{"compound": "tetragonal CsN3", "space_group": "I4/mcm", "method": "HSE06 hybrid DFT", "calculated least direct gap [eV]": 5.49, "calculated band gap with spin-orbit coupling [eV]": 5.49}